Calculated properties

Calculations on In5SbAlN7 (R3m) with PET-OMAD-S (machine-learned potential) yield a unit cell volume (hexagonal axes, Z = 3) of 516.2 Å³.

Calculations on Hf2Ti2N4SO (Amm2) with SCAN+rVV10 yield a unit cell volume of 333.8 Å³ and a number of formula units Z of 2.